Simulation summary

At the r²SCAN level, MnP-type MoAs (Pnma) shows an energy of formation of -0.27 eV/atom.

At the r²SCAN+rVV10 level, KPaPuS$_4$ (Imma) shows a volume of 30.5 Å³/atom.

At the r²SCAN level, a film of La$_{0.6}$Al$_{0.4}$O$_{1.29}$N$_{0.14}$ on 4H-SiC (remark: a learned potential made the glass) shows an insulator density of 5.11 g/cm³ and an insulator's optical permittivity of 3.82.

At the r²SCAN+rVV10 with HSE06 band edges level, Cmc21 MoP2(010) on P42/mnm NiF2(110) (remark: this method failed a lab check: a barrier's change between two metals on one substrate) shows an electron barrier of 2.26 eV and a hole barrier of 3.73 eV.